Calculated properties

MgGeTeO$_{6}$ (#150) | r2SCAN meta-GGA | unit cell volume (Z = 3): 282.4 Å³
Th$_{2}$ZrO$_{6}$ (#44) | HSE06 hybrid DFT | unit cell volume: 240.3 Å³ | number of formula units Z: 2
Ni2MoGa (P4/mmm) | r2SCAN meta-GGA | unit-cell volume: 49.44 Å³ | number of atoms in the cell: 4
K$_{3}$Nb$_{2}$O$_{6}$ (#139) | r2SCAN meta-GGA | unit-cell volume: 345.8 Å³ | number of atoms in the cell: 22 | volume per atom: 15.72 Å³
Ag$_{16}$Cu$_{8}$RuP$_{7}$Se$_{32}$ (#1) | r2SCAN meta-GGA | unit-cell volume: 1468 Å³ | number of formula units Z: 1 | volume per atom: 22.93 Å³
PdAlO$_{2}$ (#166) | r2SCAN meta-GGA | cell volume V (hexagonal axes): 124.3 Å³ | number of formula units Z: 3 | volume per atom: 10.36 Å³
NbRh$_{2}$Pd (#123) | r2SCAN meta-GGA | cell volume: 58.84 Å³ | number of formula units Z: 1
Sc$_{4}$Zn$_{3}$CdSn$_{4}$ (#44) | DFT-LDA | cell volume: 461.8 Å³ | number of formula units Z: 2
PbRhPAs (#156) | DFT (PBEsol) | unit cell volume (4 atoms): 92.87 Å³
FeAlGe (#129) | vdW-DF3-opt1 | cell volume V: 84.49 Å³ | number of formula units Z: 2
Ca2CdTeO6 (P21/c) | r2SCAN meta-GGA | volume of the conventional unit cell (Z = 2): 255.8 Å³
ZnPbO$_{3}$ (#148) | DFT (PBEsol) | cell volume V (hexagonal axes, Z = 6): 368.0 Å³
Mg5Zn (R32) | MS0 | cell volume (hexagonal axes): 374.0 Å³ | number of formula units Z: 3 | volume per atom: 20.78 Å³
Na2CuZnAl3Si2 (Imm2) | r2SCAN meta-GGA | unit cell volume (18 atoms): 335.9 Å³ | volume per atom: 18.66 Å³
CsPbIClBr (#47) | DFT (PBEsol) | unit-cell volume (Z = 1): 208.3 Å³
Be$_{4}$S$_{3}$O (#215) | r²SCAN-L | volume of the conventional unit cell (Z = 1): 97.71 Å³